DFT results

| crystal | symmetry | case | functional | thermoelectric power factor (PF) anisotropy ratio, best/worst axis, with electron doping optimised for the best axis (AMSET, T = 900 K) | zT_max (n-type, 900 K, assumed κ_lat) | conduction-band deformation potential [eV] | AMSET input high-frequency relative permittivity |
|---|---|---|---|---|---|---|---|
| Y3GaS6 | Cmc21 | temperature: 900, carriers: electrons, doping: 19 | DFT (r2SCAN) | 2.8 | 0.49 | 2.1 | 6.0 |